DFT results

When SnZrSrBaO6 in #82 is calculated with DFT-PBEsol, the unit-cell volume is 278.3 Å³, the number of formula units Z is 2 and the volume per atom is 13.92 Å³.

When Sr2SI2 in #166 is calculated with optB86b-vdW, the unit-cell volume (hexagonal axes) is 547.2 Å³ and the number of atoms in the cell is 15.